First-principles data

Task: estimate the r2SCAN+rVV10 result for Hf5Si3N (I4/mcm).
Answer: density ρ 10.82 g/cc, energy relative to competing phases 123 meV per atom, cohesive energy Ec 6.87 eV/atom and electronic density of states at the Fermi level N(EF) 0.48 per eV per atom

Task: estimate the r2SCAN, for the best-conducting or the mean polarisation result for LiPt2Al4 (R-3m).
Answer: ħω_p of the lowest plasmon (most conductive polarisation or polarisation average) 2.70 eV

Task: estimate the r2SCAN+rVV10 result for Ta2NiTe3 (C2/m).
Answer: density ρ 9.52 g/cc, energy relative to competing phases 25 meV per atom, cohesive energy Ec 5.23 eV/atom and electronic density of states at the Fermi level N(EF) 0.51 per eV per atom

Task: estimate the r2SCAN+rVV10 result for TlInPo2 (I4/mcm).
Answer: formation enthalpy -0.3 eV/atom

Task: estimate the r²SCAN result for Si2BON3 (R32) (species: O2).
Answer: energy release (−ΔE) on reactive uptake of O2 5.98 eV per molecule and first-step gravimetric O2 capacity 38.4 %

Task: estimate the r²SCAN result for LiNbB4 (Pmmm).
Answer: density ρ 4.48 g/cc, energy relative to competing phases 69 meV per atom, cohesive energy Ec 5.94 eV/atom and electronic density of states at the Fermi level N(EF) 0.23 per eV per atom

Q: What does DFT-LDA give for SiSe2 (I-42d)?
A: The calculated smallest direct gap is 2.388 eV.

Task: estimate the r2SCAN+rVV10 result for RaCa2Bi2 (Pnma).
Answer: formation enthalpy -1.0 eV/atom

Task: estimate the PET-OMat-S+D3(BJ) (machine-learned potential) result for neutral Se_Te in Mo2S2SeTe (P3m1) (24 atoms per supercell, pure elements as reference).
Answer: ΔEf -0.9 eV

Q: What does anisotropic Eliashberg theory in r2SCAN give for B1 niobium carbide?
A: The Tc (anisotropic Eliashberg, r2SCAN) is 16.8 K.
Experimentally, NbC (Fm-3m) has a superconducting temperature of 11.1 K (B1 (NaCl), maximum reported, may be off-stoichiometric).

Task: estimate the r2SCAN+rVV10 result for technetium tribromide (TcBr3) (C2/c).
Answer: density ρ 5.43 g/cc, energy relative to competing phases 26 meV per atom and cohesive energy Ec 3.28 eV/atom

Q: What does r²SCAN give for NaCuMn3Se4 (Cm)?
A: The formation enthalpy is -0.9 eV/atom.